DFT results

- V4Ir (I4/m): DFT-r2SCAN compression modulus 241 GPa
- AlGa3Au4Sr2 (No. 21), In_Au (site 3 of 3), 1 out of 12: DFT-HSE06 near-Fermi-level density of states (DOS, window half-width ≈ 0.4 eV) 0.354 states/eV per atom
- Cd4RbP2As (No. 166), Se_P, x_Se = 12.5%: DFT-r2SCAN lattice parameter a 4.457 Å, c-axis lattice parameter 36.75 Å, average distance from the impurity site to the 4 nearest atoms 2.805 Å, per-atom volume change ΔV/V0 1.140 %
- Rb4AsCl (No. 141): r2SCAN+rVV10 electron effective mass for density of states calculations 0.20 m_e, effective density of states at the conduction band edge at 300 K 2.3e+18 cm⁻³, CB1–CB2 separation 1.10 eV, hole effective mass 2.8 m_e, DOS effective mass m*_DOS (holes) 5.0 m_e, NV (300 K) 2.8e+20 cm⁻³
- V4CoCuO12 (No. 1), calculated at 300 K: r2SCAN+U lattice heat conductivity 2.2 W/mK, isotopically pure lattice thermal conductivity 2.2 W/mK, phonon thermal conductivity κph in grains of size 100 nm 1.9 W/mK, phononic thermal diffusivity 0.94 mm²/s, CV/V 2.31 MJ/(m³ K), mode-heat-capacity-weighted average anharmonic linewidth as a percentage of frequency 4.5
- bixbyite In2O3 (No. 206), V_O–V_In center: DFT-HSE06 (remark: the host may rearrange around v_In–v_O(+2)) metastable (1+/2+) level relative to the valence band maximum 1.61 eV, metastable (1+/2+) level's depth below the conduction band minimum 0.99 eV
- Hf3MoC4 (R-3m), interstitial Cl: DFT-r2SCAN change in the cell's net magnetic moment due to a single chlorine interstitial 0.00 Bohr magnetons
- Zr4InN3(10-10) (No. 194): DFT-r2SCAN WF 3.11 eV
- Ga2In2Te3Se3 (No. 8): r2SCAN+D3(BJ) V/N 28.8 Å³ per atom
- Al2Cu3Ti (No. 164): DFT-r2SCAN vF (rms) 4.71 10⁵ m/s, a-axis plasma energy ħω_p 4.29 eV, plasma frequency ωp along b 4.29 eV, Drude plasma frequency for E ∥ c 6.17 eV
- Ba3Sn2 (P43212): DFT-r2SCAN stiffness matrix element C11 48.5 GPa, stiffness matrix element C12 14.5 GPa, stiffness matrix element C13 17.5 GPa, stiffness matrix element C33 55.2 GPa, stiffness matrix element C44 19.9 GPa, stiffness matrix element C66 9.6 GPa
- Mg2Ni3P (R-3m): DFT-r2SCAN a-axis resistivity at 300 K 26 uOhm cm, ρc(300 K) 9.2 uOhm cm
- ZnCo6Y12 (No. 204): DFT-r2SCAN volumetric mass density 5.42 g/cm³
- Sn3MgSe4 (No. 166): r2SCAN+rVV10 stiffness matrix element C11 94.2 GPa, stiffness matrix element C12 35.7 GPa, stiffness matrix element C13 44.2 GPa, stiffness matrix element C33 87.9 GPa, stiffness matrix element C44 43.7 GPa, stiffness matrix element C14 -13.4 GPa
- MgCuP2O7 (No. 5): r2SCAN+U 3d orbital population per Cu atom (occupied states) 9.2, occupied Cu 3d band centre relative to the VBM -3.14 eV, 3p orbital population per P atom (occupied states) 1.1, occupied P 3p band centre relative to the VBM -5.47 eV, 2p orbital population per O atom (occupied states) 5.1, occupied O 2p band centre relative to the VBM -2.96 eV
- HfZrMoN3 (P63mc), W substituting for Mo, 1 in 8: DFT-r2SCAN substitutional energy 0.19 eV